monolayer SnO on VTe2 | r²SCAN+rVV10 | unrelaxed W_sep: 0.226 J/m² | out-of-plane spacing between the 2D layer and the electrode: 3.79 Å | work function Φ of the contact: 4.82 eV | vacuum-level shift ΔE_vac upon sheet adsorption: -0.136 eV
ML phosphorene on an AuAl2(111) electrode | r²SCAN+rVV10 (remark: the sheet didn't stay whole) | unrelaxed W_sep: 0.976 J/m² | out-of-plane spacing between the 2D layer and the electrode: 2.42 Å | work function Φ of the contact: 4.42 eV
ML InSe on a Ru(0001) electrode | r²SCAN+rVV10 | unrelaxed W_sep: 1.21 J/m² | out-of-plane spacing between the 2D layer and the electrode: 2.33 Å | work function Φ of the contact: 5.21 eV
ML BiOBr on a Nb(100) electrode | r²SCAN+rVV10 (remark: the sheet didn't stay whole) | unrelaxed W_sep: 0.971 J/m² | out-of-plane spacing between the 2D layer and the electrode: 2.45 Å | work function Φ of the contact: 3.723 eV | vacuum-level shift ΔE_vac upon sheet adsorption: 0.398 eV
ML WSSe (Se side down) on a NiSi2(111) electrode | r²SCAN+rVV10 | unrelaxed W_sep: 0.366 J/m² | out-of-plane spacing between the 2D layer and the electrode: 3.25 Å | work function Φ of the contact: 4.55 eV | vacuum-level shift ΔE_vac upon sheet adsorption: 0.528 eV
monolayer arsenene on ZrN(100) | r²SCAN+rVV10 (remark: the sheet didn't stay whole) | unrelaxed W_sep: 1.421 J/m² | out-of-plane spacing between the 2D layer and the electrode: 2.91 Å | work function Φ of the contact: 2.212 eV | vacuum-level shift ΔE_vac upon sheet adsorption: 1.633 eV
ML SnSe2 on a W(100) electrode | r²SCAN+rVV10 (remark: the sheet didn't stay whole) | unrelaxed W_sep: 6.019 J/m² | out-of-plane spacing between the 2D layer and the electrode: 1.72 Å | work function Φ of the contact: 4.196 eV | vacuum-level shift ΔE_vac upon sheet adsorption: 1.130 eV
monolayer PtSe2 on Sc(0001) | r²SCAN+rVV10 (remark: the sheet didn't stay whole) | unrelaxed W_sep: 3.70 J/m² | out-of-plane spacing between the 2D layer and the electrode: 1.96 Å | work function Φ of the contact: 3.65 eV | vacuum-level shift ΔE_vac upon sheet adsorption: 1.44 eV